HSE06+D3 gives AuI (P3221, #154) a conventional cell volume of 185.3 Å³ and a number of formula units Z of 3.

rev-vdW-DF2 predicts that SO2 (P42/mbc) has a conventional cell volume (24 atoms) of 336.0 Å³ and a volume per atom of 14.00 Å³.

TM predicts that Hf4Al3 (P6/mmm, #191) has a conventional cell volume of 131.0 Å³ and a number of atoms in the cell of 7.

PBEsol predicts that ZnAl2SnN4 (Cm, #8) has a conventional cell volume (32 atoms) of 379.1 Å³.